DFT results

| compound | space group | system | observed | method | remark | result |
|---|---|---|---|---|---|---|
| ScIn₂CrS₆ | R3, no. 146 | - | - | r²SCAN | - | formation energy per atom -1.14 eV per atom |
| La2AuSe | Cmcm | - | - | r2SCAN+rVV10 | - | worst-axis resistivity scaling figure of merit ρ0 × λ 93.6 ×10⁻¹⁶ Ω m² |
| Sn0.929Hf0.071O2 | P42/mnm | random alloy | - | r²SCAN | - | alloy mixing energy E_mix 4.4 meV/atom; regular-solution interaction parameter 0.197 eV per shared site; D_calc 7.07 g/cm3; excess volume relative to Vegard's law 0.1 % |
| Ni₃Au₃Ga₂ | Pmmm, no. 47 | - | - | LDA | doubtful: it includes the strain energy of another functional's geometry | formation energy per atom -0.20 eV per atom |
| tungstenite (WS₂) | P6₃/mmc, no. 194 | point defect Bi_S | - | r2SCAN+rVV10 with HSE06 band edges | - | unpaired electron number in the q = 0 state 1; unpaired electron number in the q = -1 state 0.00 |
| Rh₃SbTe₅ | P6₃/mmc, no. 194 | - | - | r2SCAN+rVV10 | - | calculated VBM–CBM gap 0.00 eV |
| 2H-MoTe₂ | - | [11-20]–[0001] shear strain: +4.5% | - | r2SCAN+rVV10 | - | strain energy per atom 2.825 meV/atom; shear stress τ 0.744 GPa |
| CsNaTlBi | R3m, no. 160 | - | - | PBEsol | - | lowest Γ-point phonon frequency excluding acoustic modes (imaginary reported as negative) 36.36 cm^-1 |
| Au₂AlBO₄ | I-4, no. 82 | - | - | TASK | - | calculated VBM–CBM gap 0.00 eV |
| HfNi₂Ir | P4/mmm, no. 123 | - | - | r²SCAN | - | mean Bader effective charge QB of Hf 1.72 e; mean Bader effective charge QB of Ni -0.27 e; mean Bader effective charge QB of Ir -1.18 e |
| ordered Hg₀.₅Zn₀.₅SnP₂ | I-42m, no. 121 | temperature: 300 | - | r2SCAN+rVV10 | - | lattice thermal conductivity κL in the c direction at 300 K from the phonon BTE with the r2SCAN functional 7.72 W/m·K |
| Rb5CuSbAs | R3m | - | - | PBEsol | - | lowest Γ-point phonon frequency excluding acoustic modes (imaginary reported as negative) 36.80 cm^-1 |
| B2 IrAl | - | temperature: 600 K | - | r²SCAN | - | median mean free path (MFP) of heat-conducting phonons 32 nm; median vg of heat-carrying phonons 2.0 km s⁻¹; median τ of heat-carrying phonons 12 ps |
| Y₂Ni₄InSn₃ | P-4m2, no. 115 | - | - | r²SCAN | - | principal EFG component Vzz at the Y site 1.89 ×10²¹ V/m²; EFG asymmetry parameter η at the Y site 0.51; principal EFG component Vzz at the In site -5.96 ×10²¹ V/m²; EFG asymmetry parameter η at the In site 0.00; size of the In NMR quadrupolar coupling CQ 111 MHz; highest pure quadrupole resonance frequency of indium 18.6 MHz |
| HfTiNi2Sn2 | Pm | - | - | r²SCAN | - | hole effective mass mh* at 19° from [100] 0.99 m₀; hole eff. mass (b direction) 1.0 m₀; m* of holes at 19° from the normal to (001) 1.1 m₀ |
| MnHgCl₂ | C2/m, no. 12 | - | - | HSE06 | doubtful: it relaxed to a cell whose proportions differ from the given one's by over 8% | net magnetic moment μ 0.00 μ_B/atom |
| SrRuIrAs₂ | I-4m2, no. 119 | - | - | HSE06 | without LO-TO splitting | highest-frequency Γ mode without LO–TO splitting 265 cm^-1 |
| ordered In₀.₂₅Ga₀.₂₅Al₀.₅Sb | P-4m2, no. 115 | - | - | PET-OMAD-S (machine-learned potential) | - | formation energy per atom -0.10 eV per atom |
| La3YO6 | Ia-3 | - | - | HSE06 | - | static dielectric constant κ 16.1 |
| diaspore (AlO(OH)) | - | - | - | a symmetry test for piezoelectricity | - | largest ratio of the squared effective piezoelectric coefficient e31,f to the absolute permittivity 0.0 GPa; hydrostatic charge constant (dh) 0.0 pC/N; highest piezoelectric charge constant in shear 0.0 pC/N; k²_max (thickness-shear mode) 0.0 % |
| BaCu2Al2 | I4/mmm | - | - | r²SCAN | - | worst-axis resistivity scaling figure of merit ρ0 × λ 22.6 ×10⁻¹⁶ Ω m² |
| RaIn2I8 | C2/m | - | - | r2SCAN+rVV10 | - | energy above the ground-state hull 51 meV/atom; cohesive energy 2.65 eV per atom; D_calc 4.70 g/cm3; SOC-corrected formation energy -0.946 eV per atom |
| AgIn | R-3m | - | - | PBEsol+D3(BJ) | doubtful: it includes the strain energy of another functional's geometry | formation energy per atom 0.04 eV per atom |
| Ti₃TaC₂ | R-3m, no. 166 | - | - | r²SCAN | - | size of the Ta NMR quadrupolar coupling CQ 167 MHz; highest pure quadrupole resonance frequency of tantalum 35.8 MHz |
| Ca4Ag2In | P63/mmc | - | - | r²SCAN | - | avg. Bader vol. (Ca) 16.5 Å3; avg. Bader vol. (Ag) 38.4 Å3; avg. Bader vol. (In) 55.8 Å3 |
| ordered Mg₀.₈Zn₀.₂Se | R3m, no. 160 | - | - | r²SCAN | - | D_calc 3.63 g/cm3; energy above the convex hull of competing phases 13 meV/atom; cohesive energy 3.43 eV per atom |
| CdO | F-43m | - | CdO (Fm-3m): cohesive energy 148 kcal/mol, or 3.209 eV per atom; CdO (cubic, Fm-3m): density 8150 kg/m³, or 8.15 g/cm³ (298 K) | r²SCAN | - | energy above the ground-state hull 93 meV/atom; cohesive energy 3.12 eV per atom; D_calc 6.54 g/cm3 |
| Ia-3 In2O3(110) on P21/c Ba3As14(010) | - | - | - | r2SCAN+rVV10 with HSE06 band edges | - | valence band offset ΔEv (positive if lower in Ba₃As₁₄) -2.66 eV; conduction band offset ΔEc (positive if lower in Ba₃As₁₄) -1.81 eV |
| Ru2ZrSi | Fm-3m | - | - | r²SCAN | - | Ru RMS displacement per axis at 0 K 0.031 Å; Zr RMS displacement per axis at 0 K 0.031 Å; Si RMS displacement per axis at 0 K 0.050 Å |
| MgCo₃O₆ | C2, no. 5 | - | - | r2SCAN+U | - | bulk modulus 135 GPa |
| Sc₄Pd₃Zn | P4/mmm, no. 123 | neutral point defect Vac_Pd (next to 5 Pd, 8 Sc and 1 Zn), pure-element reservoirs, 32-atom supercell | - | PBEsol | - | energy of formation 2.43 eV |
| CsCo₂MnBr₈ | R-3, no. 148 | - | - | HSE06 | - | largest magnitude of the magnetisation integrated over one Mn-centred atomic sphere 4.34 μB; largest magnitude of the magnetisation integrated over one Co-centred atomic sphere 2.63 μB; largest magnitude of the magnetisation integrated over one Br-centred atomic sphere 0.13 μB |